Calculated properties

La2CoZn4 (space group P4/nmm) by DFT-r2SCAN -> volume 19.5 Å³/atom
Zr6PtSn (space group Pm-3) by DFT-r2SCAN -> volume 21.1 Å³/atom